## PbMgSeTe (R3m)
vdW-DF results
cell volume V (hexagonal axes): 362.7 Å³
number of formula units Z: 3
volume per atom: 30.22 Å³

## Ti4FeZn (P4/mmm)
PBEsol results
cell volume V: 88.06 Å³
number of formula units Z: 1

## Ca3Cu12FeSn16O48 (Cm)
HSE06 results
cell volume V: 1794 Å³
number of formula units Z: 2

## La2NiRuO6 (P21/c)
r2SCAN results
cell volume V (20 atoms): 246.2 Å³